First-principles data

compound  theory  interband ε2 (3 eV)  interband ε2 (5 eV)
L21 Au2MnAl  DFT (r2SCAN)  11  6.7